Calculated properties

r2SCAN predicts that ordered Mg₀.₂₅Cd₀.₂₅Zn₀.₅O (No. 111) has a lowest optical phonon at the zone centre (negative if imaginary) of 105.2 cm⁻¹. r2SCAN+SOC predicts that n-type conduction in SrS₃ (No. 113) has a Seebeck coefficient at 900 K (doping 1e+18 per cm³) of -734 μV/K, a Seebeck coefficient at 900 K (doping 1e+19 per cm³) of -536 μV/K, a Seebeck coefficient at 900 K (doping 1e+20 per cm³) of -342 μV/K and a Seebeck coefficient at 900 K (doping 1e+21 per cm³) of -164 μV/K. r2SCAN+U+rVV10 predicts that black dioptase (CuSiO3) (R-3) has an energy of formation of -2.1 eV per atom. PET-MAD-S 1.6 (machine-learned potential) predicts that CuPtPS₂ (No. 36) has a volume of 17 Å³ per atom.